DFT results

Task: estimate the r2SCAN result for Ag$_{3}$BiPd$_{4}$ (I4/mmm).
Answer: energy above the convex hull 21 meV atom⁻¹, cohesive energy per atom 3.55 eV/atom, total DOS at the Fermi energy 0.32 per eV per atom, Sommerfeld parameter γ from the bare DOS at E$_{F}$ 6.00 mJ/(mol K²), crystal density 11.69 g/cc and formation energy with SOC -0.109 eV/atom

Task: estimate the r2SCAN result for Ti2AuZn3 (Fmmm).
Answer: energy above the convex hull 35 meV atom⁻¹, cohesive energy per atom 3.18 eV/atom, total DOS at the Fermi energy 0.44 per eV per atom, Sommerfeld parameter γ from the bare DOS at E$_{F}$ 6.24 mJ/(mol K²), crystal density 8.72 g/cc and formation energy with SOC -0.326 eV/atom